With r2SCAN meta-GGA, we obtain for a small hole polaron in BaPd(SO₄)₂ [#12] a polaron self-trapping energy of 0.43 eV, a height of the level above the top of the valence band of 1.14 eV, a lattice distortion energy of 0.71 eV and an activation energy for hopping of 0.10 eV.